{"formula": "Zr5C2N3", "sg": "R-3m", "xc": "DFT (PBEsol)", "unit cell volume (hexagonal axes, 30 atoms) [Å³]": 365.6}
{"formula": "elpasolite CLYC", "sg": "Fm-3m", "xc": "PET-OMat-S (machine-learned potential)", "volume of the conventional unit cell [Å³]": 1197, "number of atoms in the cell": 40, "volume per atom [Å³]": 29.92}